Computed values

Ba<sub>4</sub>InI<sub>2</sub>Br (P2/m) by r²SCAN+rVV10 => convex hull distance ΔE<sub>hull</sub> 44 meV per atom, cohesive energy E<sub>c</sub> 3.42 eV atom⁻¹, DOS(E<sub>F</sub>) 0.36 per eV per atom, unrenormalised electronic heat capacity coefficient 6.88 mJ/(mol K²), crystal density 4.87 g cm⁻³, formation energy with SOC -1.418 eV atom⁻¹
Ta<sub>3</sub>RuVN<sub>5</sub> (P3m1) by PBEsol+DMFT => electronic specific-heat coefficient γ 14.33 mJ/(mol K²)
Sc3Co2NiSn3 (P-62m) by r2SCAN => convex hull distance ΔE<sub>hull</sub> 20 meV per atom, cohesive energy E<sub>c</sub> 4.51 eV atom⁻¹, DOS(E<sub>F</sub>) 0.46 per eV per atom, unrenormalised electronic heat capacity coefficient 9.81 mJ/(mol K²), crystal density 7.04 g cm⁻³, formation energy with SOC -0.512 eV atom⁻¹
PbMnZrO5 (R-3) by PET-OMat, harmonic, on a structure that the potential relaxed and DFT didn't => first phononic band gap edge ratio from a machine-learned interatomic potential (upper/lower, 1 when there is no gap) 1.02, E<sub>ZP</sub> (ML potential) 58.3 meV per atom, vibrational entropy at 298 K from a machine-learning potential 190.4 J/(mol K)
Co<sub>2</sub>Pt<sub>2</sub>Ni<sub>3</sub> (Cm) by PBEsol+DMFT => electronic specific-heat coefficient γ 123.55 mJ/(mol K²)
V5Ni (Cmmm) by r2SCAN => convex hull distance ΔE<sub>hull</sub> 47 meV per atom, cohesive energy E<sub>c</sub> 4.74 eV atom⁻¹, DOS(E<sub>F</sub>) 1.05 per eV per atom, unrenormalised electronic heat capacity coefficient 14.82 mJ/(mol K²), crystal density 6.81 g cm⁻³
Sc<sub>3</sub>Ni<sub>3</sub>Ga (Cmcm) by r2SCAN => convex hull distance ΔE<sub>hull</sub> 34 meV per atom, cohesive energy E<sub>c</sub> 4.66 eV atom⁻¹, DOS(E<sub>F</sub>) 0.64 per eV per atom, unrenormalised electronic heat capacity coefficient 10.50 mJ/(mol K²), crystal density 5.64 g cm⁻³
ScTi<sub>3</sub>Sb<sub>2</sub> (I4mm) by r2SCAN => convex hull distance ΔE<sub>hull</sub> 16 meV per atom, cohesive energy E<sub>c</sub> 4.53 eV atom⁻¹, DOS(E<sub>F</sub>) 0.58 per eV per atom, unrenormalised electronic heat capacity coefficient 8.22 mJ/(mol K²), crystal density 5.96 g cm⁻³, formation energy with SOC -0.666 eV atom⁻¹
NbFe<sub>6</sub>Al<sub>6</sub> (Immm) by r2SCAN => convex hull distance ΔE<sub>hull</sub> 33 meV per atom, cohesive energy E<sub>c</sub> 4.58 eV atom⁻¹, DOS(E<sub>F</sub>) 0.59 per eV per atom, unrenormalised electronic heat capacity coefficient 18.1 mJ/(mol K²), crystal density 5.62 g cm⁻³
Sc5SiS4 (I4/m) by r2SCAN => phonon contribution to the entropy (T = 50 K) 11 J/(mol K), phonon contribution to the entropy (T = 100 K) 59 J/(mol K), phonon contribution to the entropy (T = 200 K) 169 J/(mol K), phonon contribution to the entropy (T = 298 K) 254 J/(mol K), phonon contribution to the entropy (T = 600 K) 418 J/(mol K), phonon contribution to the entropy (T = 1000 K) 543 J/(mol K)
RuCo<sub>2</sub>Ni<sub>2</sub>RhAl<sub>6</sub> (Pmm2) by PBEsol+DMFT => electronic specific-heat coefficient γ 18.01 mJ/(mol K²)
BaAg<sub>2</sub>GeSeS<sub>3</sub> (P1) by r²SCAN+rVV10 => phonon contribution to the entropy (T = 50 K) 58.4 J/(mol K), phonon contribution to the entropy (T = 100 K) 132.8 J/(mol K), phonon contribution to the entropy (T = 200 K) 240.0 J/(mol K), phonon contribution to the entropy (T = 298 K) 312.0 J/(mol K), phonon contribution to the entropy (T = 600 K) 446.4 J/(mol K), phonon contribution to the entropy (T = 1000 K) 547.2 J/(mol K)
YTaFe (P4/nmm) by r2SCAN => convex hull distance ΔE<sub>hull</sub> 179 meV per atom, cohesive energy E<sub>c</sub> 5.46 eV atom⁻¹, DOS(E<sub>F</sub>) 0.77 per eV per atom, unrenormalised electronic heat capacity coefficient 5.43 mJ/(mol K²), crystal density 8.93 g cm⁻³, formation energy with SOC 0.113 eV atom⁻¹
SrRhNiSb<sub>2</sub> (P4/nmm) by PBEsol+DMFT (remark: doubtful: the k-mesh, or the interpolation on it, may be too coarse) => electronic specific-heat coefficient γ 10.945 mJ/(mol K²)
Y<sub>3</sub>TaB<sub>7</sub> (Cmcm) by r2SCAN => convex hull distance ΔE<sub>hull</sub> 26 meV per atom, cohesive energy E<sub>c</sub> 6.45 eV atom⁻¹, DOS(E<sub>F</sub>) 0.30 per eV per atom, unrenormalised electronic heat capacity coefficient 7.7 mJ/(mol K²), crystal density 6.44 g cm⁻³, formation energy with SOC -0.661 eV atom⁻¹
CaGeSe<sub>2</sub> (Pm) by PBEsol, quasi-harmonic to first order, at constant pressure, with the electrons' part, if any => isobaric heat capacity C<sub>p</sub> at room temperature (PBEsol) 96.8 J/(mol K)
YZr<sub>2</sub>N<sub>3</sub> (I4/mmm) by PET-MAD corrected by r²SCAN, by thermodynamic integration => ΔH<sub>fus</sub> (DFT-corrected potential) 285.0 kJ/mol, relative volume change upon melting from a DFT-corrected interatomic potential 22.2 %, melting temperature 2945 K
TiPt<sub>2</sub>Al<sub>4</sub> (R-3m), biaxially strained by +0.75% in the (11-20) plane by PBEsol+DMFT => electronic specific-heat coefficient γ 21.973 mJ/(mol K²)
LaInGe (P3m1) by r2SCAN => convex hull distance ΔE<sub>hull</sub> 19 meV per atom, cohesive energy E<sub>c</sub> 4.14 eV atom⁻¹, DOS(E<sub>F</sub>) 0.15 per eV per atom, unrenormalised electronic heat capacity coefficient 1.05 mJ/(mol K²), crystal density 6.62 g cm⁻³
BeCd<sub>3</sub>Te<sub>4</sub> (Cm) by r2SCAN => mean coefficient of linear thermal expansion at room temperature 6.774 ppm/K, mean Gruneisen parameter ⟨γ⟩ (300 K) 0.703, molar heat capacity at constant pressure and 300 K 190.96 J/(mol K), 298.15 K entropy 343.92 J/(mol K)
Sr<sub>3</sub>Co<sub>2</sub>O<sub>5</sub>Cl<sub>2</sub> (Imm2) by r²SCAN+U => phonon contribution to the entropy (T = 50 K) 25 J/(mol K), phonon contribution to the entropy (T = 100 K) 94 J/(mol K), phonon contribution to the entropy (T = 200 K) 223 J/(mol K), phonon contribution to the entropy (T = 298 K) 320 J/(mol K), phonon contribution to the entropy (T = 600 K) 514 J/(mol K), phonon contribution to the entropy (T = 1000 K) 662 J/(mol K)
LaNi<sub>4</sub>Pt (Cmmm) by r2SCAN => convex hull distance ΔE<sub>hull</sub> 0.0 meV per atom, cohesive energy E<sub>c</sub> 5.15 eV atom⁻¹, DOS(E<sub>F</sub>) 0.68 per eV per atom, unrenormalised electronic heat capacity coefficient 9.60 mJ/(mol K²), crystal density 10.58 g cm⁻³, formation energy with SOC -0.442 eV atom⁻¹
CuAg<sub>3</sub>O<sub>4</sub> (Fmmm) by PBEsol+DMFT (remark: doubtful: the run may have ended in a false, metastable or unconverged electronic or spin state) => electronic specific-heat coefficient γ 11.544 mJ/(mol K²)
FeB-type TiSi by r²SCAN, harmonic, at constant volume => molar heat capacity at constant volume at 298 K (harmonic, r²SCAN) 41.6 J/(mol K); vs observed: heat capacity = 45.4 J/(mol K) (298 K)
CaLa2SnO (P4/mmm) by r²SCAN+rVV10 => convex hull distance ΔE<sub>hull</sub> 66 meV per atom, cohesive energy E<sub>c</sub> 5.10 eV atom⁻¹, DOS(E<sub>F</sub>) 0.74 per eV per atom, unrenormalised electronic heat capacity coefficient 8.70 mJ/(mol K²), crystal density 6.10 g cm⁻³, formation energy with SOC -1.701 eV atom⁻¹
ScGa<sub>2</sub>N<sub>3</sub> (Imm2) by PET-MAD, harmonic, at constant volume, on a structure that the potential relaxed and DFT didn't => harmonic heat capacity at 298 K by a learned potential 108.6 J/(mol K)
Ti<sub>5</sub>Al (Cmmm) by r2SCAN => convex hull distance ΔE<sub>hull</sub> 38 meV per atom, cohesive energy E<sub>c</sub> 4.66 eV atom⁻¹, DOS(E<sub>F</sub>) 0.80 per eV per atom, unrenormalised electronic heat capacity coefficient 11.28 mJ/(mol K²), crystal density 4.34 g cm⁻³
BaCo<sub>2</sub>N<sub>2</sub> (I4/mcm) by a learned potential, harmonic, on a structure that the potential relaxed and DFT didn't => first phononic band gap edge ratio from a machine-learned interatomic potential (upper/lower, 1 when there is no gap) 1.1, E<sub>ZP</sub> (ML potential) 59.3 meV per atom, vibrational entropy at 298 K from a machine-learning potential 131.0 J/(mol K)
MoAu<sub>3</sub>Zn<sub>2</sub> (P4/mmm) by PBEsol+DMFT => electronic specific-heat coefficient γ 7.038 mJ/(mol K²)
Er3Ni2Ga4 (P-6) by r²SCAN, harmonic => upper-to-lower edge frequency ratio of the lowest phonon band gap (r2SCAN, 1 if no gap) 1, vibrational zero-point energy at the r²SCAN level 25.2 meV per atom, r2SCAN phonon entropy S<sub>ph</sub>(298 K) 338.4 J/(mol K)
CaAuZn4 (Cmcm) by r2SCAN => convex hull distance ΔE<sub>hull</sub> 122 meV per atom, cohesive energy E<sub>c</sub> 2.17 eV atom⁻¹, DOS(E<sub>F</sub>) 0.44 per eV per atom, unrenormalised electronic heat capacity coefficient 6.18 mJ/(mol K²), crystal density 7.52 g cm⁻³, formation energy with SOC -0.279 eV atom⁻¹
CaTi<sub>2</sub>O<sub>4</sub> (Cmcm), +3% [100]/[001] shear strain by PBEsol+DMFT => electronic specific-heat coefficient γ 10.815 mJ/(mol K²)